Computed values

r²SCAN run on tetragonal La4Cu2F in I4/mmm, #139 finished: net magnetic moment μ = 0.00 Bohr magnetons per atom
PBEsol run on cubic TiCo7 in Fm-3m, #225, ε_biax = -2.25% in the (001) plane, all other strains zero finished: net magnetic moment μ = 0.95 Bohr magnetons per atom
r2SCAN+rVV10 run on hexagonal CoNi3 in P-6m2, #187, (0001) plane strained biaxially by +1% finished: net magnetic moment μ = 1.03 Bohr magnetons per atom; vs experimental value: unstrained CoNi3 (Fm-3m): saturation moment per atom = 0.9 μB (extrapolated to 0 K and infinite field, magnetic induction)
r2SCAN+rVV10 run on monoclinic Ba3Sn2P4 in P21/c, #14 finished: net magnetic moment μ = 0.00 Bohr magnetons per atom
r2SCAN+U run on monoclinic Na3Cr3MoO8 in C2/m, #12 finished: net magnetic moment μ = 0.00 Bohr magnetons per atom
r2SCAN+rVV10 run on triclinic NaTc2Br8 in P-1, #2 finished: net magnetic moment μ = 0.00 Bohr magnetons per atom
r²SCAN run on hexagonal NiIr in P-6m2, #187 finished: net magnetic moment μ = 0.80 Bohr magnetons per atom
r2SCAN+U run on monoclinic Li4Co3Ti3Nb2O16 in Cm, #8 (remark: the magnetic order is undecided) finished: net magnetic moment μ = 0.11 Bohr magnetons per atom
HISS run on orthorhombic FePb in Cmmm, #65 finished: net magnetic moment μ = 1.48 Bohr magnetons per atom
r²SCAN run on orthorhombic AgCrSnSe3 in Cmcm, #63 finished: net magnetic moment μ = 0.00 Bohr magnetons per atom
r2SCAN+U run on monoclinic NaCuF3 in P21/c, #14 finished: net magnetic moment μ = 0.00 Bohr magnetons per atom
vdW-DF run on MnFe2Pd2Ni7 in Pmm2, -1.5% biaxial strain in the (001) plane finished: net magnetic moment μ = 1.18 Bohr magnetons per atom